Calculated properties

compound, symmetry, case, functional, mean surface energy [J/m²], mean tensile surface stress averaged over directions [N/m]
hexagonal AlTi₆Si, "P6̄m2, no. 187", "(101̄0) slab, outermost layer 2 Ti, subsurface TiAl and, on the other side, outermost layer 2 Ti, subsurface TiSi", DFT-r2SCAN, 2.23, 1.6
Pu2C3-type Y₂C₃, -, "(1 0 0) slab, outermost layer 4 C, subsurface Y₂C and, on the other side, outermost layer Y₂C, subsurface Y₂C", DFT-r2SCAN, 1.34, 0.7
tetragonal InPd₂La₂, "P4/mbm, no. 127", "(1 0 0) slab, outermost layer In, subsurface Pd and, on the other side, outermost layer Pd, subsurface La", DFT-r2SCAN, 1.09, 0.4
cubic AuNi₄Tm, "F4̄3m, no. 216", "(1 1 0) slab, outermost layer TmNi₂Au, subsurface 2 Ni and, on the other side, outermost layer 2 Ni, subsurface TmNi₂Au", DFT-r2SCAN, 1.97, 1.7
C1b RhMnSb, -, "(1 0 0) slab, outermost layer a half layer of Rh, subsurface MnSb", DFT-r2SCAN, 1.40, 1.2
rhombohedral Al₈NbHf₃, "R3m, no. 160", "(0001) slab, outermost layer Hf, subsurface Al, Hf and 3 Al and, on the other side, outermost layer 3 Al, subsurface Hf, Al and Nb", DFT-r2SCAN, 1.52, 2.3
monoclinic HgCu₂GeTe₃S, "Cm, no. 8", "(1 0 0) slab, outermost layer 3 Te, subsurface S and, on the other side, outermost layer Hg, subsurface Cu₂Ge", r²SCAN+rVV10, 0.48, 0.3
LiNbO3-type SnZnO₃, -, "(0001) slab, outermost layer a half layer of Sn, subsurface 3 O and, on the other side, outermost layer a half layer of Sn, subsurface Zn", DFT-r2SCAN, 1.99, -0.6
La2Pd4Pt2B, I4/mmm, "(110) surface, ending in Pd2Pt2B over Pd and, on the other side, ending in Pd over 2 La", DFT-r2SCAN, 1.34, 2.7
Dy2CuGe6, Amm2, "(011) surface, ending in Ge over Ge and Cu and, on the other side, ending in Ge over Dy, Ge and Ge", DFT-r2SCAN, 0.89, 1.2
tetragonal NiYB₄, "I4/mmm, no. 139", "(1 0 1) slab, outermost layer 2 B, subsurface 2 Ni and, on the other side, outermost layer NiB₂, subsurface Y", DFT-r2SCAN, 2.64, 2.1
CeCr2Al20, Fd-3m, "(111) surface, ending in Ce over 3 Al and, on the other side, ending in 3 Al over 3 Al and 6 Al", DFT-r2SCAN, 1.08, 2.0
Sr2Mn3Sb2O2, I4/mmm, "(001) surface, ending in Sr over MnO2 and, on the other side, ending in Sb over 2 Mn", DFT-r2SCAN, 1.15, 1.8
Gd2Mo2C3, C2/m, "(100) surface, ending in C over Gd and, on the other side, ending in Gd over Mo", DFT-r2SCAN, 2.21, 0.3
tetragonal CoHf₄P, "P4/mcc, no. 124", "(1 0 0) slab, outermost layer P, subsurface Hf and, on the other side, outermost layer Hf, subsurface Hf and Co", DFT-r2SCAN, 1.97, 0.7
Sc2Mg2PdPt2Zn, P-4m2, "(001) surface, ending in PtZn over ScMg and, on the other side, ending in ScMg over PdPt", DFT-r2SCAN, 1.44, 0.9
tetragonal AuPt₃Mg₄, "P4/mmm, no. 123", "(1 0 0) slab, outermost layer Pt (out of Pt₃Au), subsurface 4 Mg and, on the other side, outermost layer Pt₂Au (out of Pt₃Au), subsurface 4 Mg", DFT-r2SCAN, 1.63, 1.2
cubic RuTaSb, "F4̄3m, no. 216", "(1 1 1) slab, outermost layer Sb, subsurface Ru and, on the other side, outermost layer Ta, subsurface Ru", DFT-r2SCAN, 2.09, 0.9
InZr₂C MAX phase, -, "(0001) slab, outermost layer Zr, subsurface C and, on the other side, outermost layer In, subsurface Zr", DFT-r2SCAN, 1.74, 2.4
ZnAl2Te4, I-4, "(103) surface, ending in half a plane of Al over Te and Zn and, on the other side, ending in half a plane of Al over Te and Al", r²SCAN+rVV10, 0.63, 0.1